Calculated properties

orthorhombic Ba2PtZn3 [#69] by DFT (r2SCAN) -> plasma frequency 3.85 eV, rms Fermi velocity 5.20 ×10⁵ m/s, resistivity times mean free path 18.8 ×10⁻¹⁶ Ω m², lowest plasma frequency 3.27 eV, highest plasma frequency 4.11 eV, resistivity times mean free path along best axis 17.2 ×10⁻¹⁶ Ω m²
tetragonal Hf4NbN5 [#87] by DFT (r2SCAN) -> energy of formation -1.75 eV/atom
tetragonal Ba2PtAuN [#123] by r2SCAN+rVV10 -> colour CIELAB (L*) 67, colour CIELAB (a*) 1, colour CIELAB (b*) 11, colour CIELAB (C*) 11
HfZnAl [P-6m2] by DFT (r2SCAN) -> unscreened plasma energy of free electrons 4.29 eV, least unscreened plasma energy over polarisations 3.20 eV, lowest plasmon 16.38 eV, sunlight absorbed by an opaque piece 48 %, daylight through a 10 nm film 26 %, width of hyperbolic range 0.00 eV
rhombohedral TlBiZn2Cl8 [#148] by r2SCAN+rVV10 shifted to the HSE06 gap -> onset of direct absorption at 1 per μm 4.56 eV, calculated onset above band gap 0.12 eV, onset of direct absorption at 10 per μm 4.80 eV, direct absorption at 589 nm 0.00 per μm, efficiency of an ideal solar cell 0.5 μm thick by direct absorption 0.0 %
FexNb1−xB (x = 0.233) [#63], random solid solution by DFT (r2SCAN) -> mean sizes of spin moments in atomic spheres (Fe) 2.62 μB
orthorhombic Zr5Ir2Bi2 [#64], 193Ir Mössbauer spectrum by DFT (r2SCAN) -> isomer shift against Ir metal (Ir) 2.33 mm/s
CuAlBr4 [P-42c], interstitial H by r2SCAN+rVV10 with HSE06 band edges -> zero phonon line (electron capture at charge 0) 2.10 eV, relaxation energy (electron capture at charge 0) 0.65 eV, mean phonon energy (electron capture at charge 0) 81 meV, classical barrier to nonradiative capture (electron capture at charge 0) 0.81 eV, emission peak if radiative (electron capture at charge 0) 1.45 eV, emission width at 300 K (electron capture at charge 0) 0.56 eV